molysite (iron trichloride) (R$\bar{3}$) by DFT-r2SCAN → calculated density 2.76 g/cm³, energy relative to competing phases -70 meV atom⁻¹, energy of cohesion 3.23 eV/atom [lab value: density = 2.898 g/cm³ (298 K), cohesive energy = 1180.8 kJ/mol, or 3.0595 eV per atom (298.15 K, atomisation enthalpy at 298 K)]